At the r2SCAN meta-GGA level, intermetallic Hf<sub>2</sub>CuZn (Fm-3m) shows a volume of 17.3 Å³/atom. According to r2SCAN meta-GGA, a neutral Cr vacancy (site 3 of 3) in CrHfCN (P3m1) (48-atom cell) has a density of states within about 0.4 eV of the Fermi level of 0.237 states/eV per atom, a spin polarisation near the Fermi level of 67.12 %, a net spin moment of the cell of 27.82 μB and a largest spin moment on one atom of 2.574 μB. At the r2SCAN+rVV10 level, Ca3Y2UAs6 (C2/m) shows an energy above hull of 29 meV/atom, a cohesive energy of 4.76 eV/atom, a density of 5.43 g/cm³ and a formation energy with spin-orbit coupling of -1.473 eV/atom. At the r2SCAN+rVV10 level, amorphous Si60Zn40 oxide (remark: a learned potential made the glass) shows a density of 3.231 g/cm³, a Young's modulus of 67.731 GPa, a mean coordination of the cations of 4.035, a mean bond length of 1.768 Å and a formation energy of -2.518 eV/atom. At the HSE06 without dispersion (on r2SCAN+rVV10's structures) level, GaGeSe (R-3m) (scheme: MBD-FI, parts: layers) shows an exfoliation energy in HSE06 without a dispersion term of -1.4 meV/Å². According to r2SCAN meta-GGA, intermetallic La<sub>3</sub>Mg<sub>3</sub>Ir (Fd-3m) has a states at the Fermi level per eV per atom of its element (La 5d) of 1.19, a states at the Fermi level per eV per atom of its element (La 4f) of 0.099 and a states at the Fermi level per eV per atom of its element (Ir 5d) of 0.15. At the HSE06 with spin–orbit coupling level, holes in alpha-SeO<sub>2</sub> shows a Seebeck coefficient at 900 K (doping 1e+18 per cm³) of 775 μV/K, a Seebeck coefficient at 900 K (doping 1e+19 per cm³) of 577 μV/K, a Seebeck coefficient at 900 K (doping 1e+20 per cm³) of 380 μV/K and a Seebeck coefficient at 900 K (doping 1e+21 per cm³) of 194 μV/K. According to r2SCAN meta-GGA, the chromium aluminum silicide Cr<sub>4</sub>AlSi (P4/mmm) has a states at the Fermi level of 0.43 per eV per atom. According to r2SCAN meta-GGA, the magnesium indium rhodium oxide MgInRhO<sub>4</sub> (P4<sub>1</sub>22) has a bulk over shear modulus of 3.37, a longitudinal sound speed of 6.30 km/s, a transverse sound speed of 2.90 km/s, a mean sound speed of 3.27 km/s, a Debye temperature of 430 K and a minimum lattice thermal conductivity of 1.3 W/(m K). At the r2SCAN meta-GGA level, Sr4Ca3Mg (P4/mmm) shows a shear modulus of 8.2 GPa, a Young's modulus of 20.8 GPa, a Poisson ratio of 0.28, a density of 2.20 g/cm³, a hydrostatic bulk modulus of 15.6 GPa and a universal anisotropy index of 2.0. According to r2SCAN meta-GGA, intermetallic TaNb<sub>2</sub>Pt<sub>3</sub> (Pmma) has a field gradient Vzz (Ta) of 6.75 ×10²¹ V/m², a quadrupole coupling size (Ta) of 518 MHz, a highest NQR line (Ta) of 111 MHz and a field gradient Vzz (Nb) of -1.31 ×10²¹ V/m². According to r2SCAN+rVV10, the zinc gallium aluminum telluride ZnGaAlTe<sub>4</sub> (I-4) has an elastic constant (C16) of 0.2 GPa. At the DFT (PBEsol) level, intermetallic ScCd<sub>2</sub> (P6/mmm) (on the lattice of YCd2) shows a resistivity times mean free path, ρλ (in the basal plane) of 12.86 10⁻¹⁶ Ω m² and a resistivity times mean free path, ρλ (along c) of 7.516 10⁻¹⁶ Ω m². At the r2SCAN meta-GGA level, NiNaSbO<sub>4</sub> (P2/c) shows a shear modulus of 45 GPa and a Young's modulus of 114 GPa. At the r2SCAN+rVV10 level, C9H14AgN5S3 (No. 176) shows an energy above hull of 196 meV/atom, a cohesive energy of 4.37 eV/atom and a density of 2.11 g/cm³. At the DFT (PBEsol) level, the cobalt iridium germanide CoIrGe<sub>2</sub> (Pmn2<sub>1</sub>) (+2% uniaxial strain along [010], other dimensions held) shows a density of states within about 0.2 eV of the Fermi level of 0.777 states/eV per atom, an energy relative to the unstrained cell of 5.480 meV/atom and a uniaxial stress, positive in tension of 6.040 GPa. At the r2SCAN meta-GGA level, the calcium germanide CaGe<sub>3</sub> (R-3m) shows a states at the Fermi level of 0.38 per eV per atom. According to r2SCAN with spin–orbit coupling, holes in cesium praseodymium sulfide CsPrS<sub>2</sub> (R-3m) has a highest power factor over relaxation time (300 K) of 14 ×10¹⁰ W/(m K² s), a highest power factor over relaxation time (600 K) of 37 ×10¹⁰ W/(m K² s) and a highest power factor over relaxation time (900 K) of 55 ×10¹⁰ W/(m K² s). According to r2SCAN+rVV10, Fm-3m Ag(110) on Pnma CaZrO3(010), fit 4 (remark: this method failed a lab check: work of separation) has a work of separation of 0.941 J/m². According to r2SCAN with HSE06's shift, amorphous Al-Mg-Hf-Si-O-N (cation ratio Al:Mg:Hf:Si = 63:27:5:5, N/(N+O) = 0.29) (remark: a learned potential made the glass) has a computed Tauc gap of 4.464 eV and a refractive index at 633 nm of 1.818. According to rVV10, TiSn2S4Se2 (P-3m1) has a volume of 23.5 Å³/atom. According to HSE06 hybrid DFT, chlorine on the sulfur site in cadmium sulfide CdS (P6<sub>3</sub>mc) (site 2b at 1/3 2/3 0.44) has a transition level above valence band (+1/0) of 2.16 eV and a transition level below conduction band (+1/0) of 0.03 eV. According to HSE06 hybrid DFT, Cs<sub>4</sub>Ge<sub>4</sub>O<sub>6</sub>SeS<sub>3</sub> (R3m) has a computed least direct gap of 3.85 eV and a density of 3.22 g/cm³. At the MACE-MPA-0 (machine-learned potential) level, the zinc hafnium oxide ZnHfO<sub>3</sub> (R3c) (remark: doubtful; without LO-TO splitting) shows a highest zone-center phonon of 723 cm-1. At the r2SCAN+rVV10 level, the rock-salt sodium iodide (100)/cubic silicon (100) interface, lattice match 4 shows a work of separation of 0.401 J/m², a shortest distance across of 2.79 Å and an interface dipole of -1.33 eV. At the r2SCAN meta-GGA level, the (101) surface of Zn<sub>5</sub>O<sub>4</sub>F<sub>2</sub> (Pnnm) shows a surface energy of 1.11 J/m2. When MoPbO4 (I41/a) is measured, the static permittivity is 40.6 (tetragonal, along c). At the r2SCAN meta-GGA level, wulfenite (MoPbO<sub>4</sub>) (I4<sub>1</sub>/a) shows a static dielectric constant of 28.4. According to r2SCAN+rVV10, Sr<sub>2</sub>TeAt<sub>2</sub> (P-3m1) has a formation energy of -1.82 eV/atom. At the r2SCAN+rVV10 level, La<sub>2</sub>YCBi (P4/mmm) shows a unscreened plasma energy of free electrons of 4.21 eV, a least unscreened plasma energy over polarisations of 4.13 eV, a sunlight absorbed by an opaque piece of 53 %, a daylight through a 10 nm film of 54 % and a width of hyperbolic range of 0.00 eV. At the r2SCANh level, ZnAsP (I2<sub>1</sub>2<sub>1</sub>2<sub>1</sub>) shows a formation energy of -0.18 eV/atom. At the r2SCAN with HSE06 band edges level, As vacancy in ZnAlAsSe (R3m) (in the growth that favours it most) (remark: further charges may be stable) shows a formation energy with Fermi level at valence band top (charge +3) of 1.01 eV, a formation energy with Fermi level at valence band top (charge +2) of 1.66 eV, a formation energy with Fermi level at valence band top (charge +1) of 2.09 eV, a formation energy with Fermi level at valence band top (charge 0) of 3.32 eV, a formation energy with Fermi level at valence band top (charge -1) of 4.51 eV and a formation energy with Fermi level at valence band top (charge -2) of 6.99 eV. According to r2SCAN meta-GGA, intermetallic Fe<sub>2</sub>Pt<sub>5</sub>Ga (Pbam) has a volume of 14.5 Å³/atom.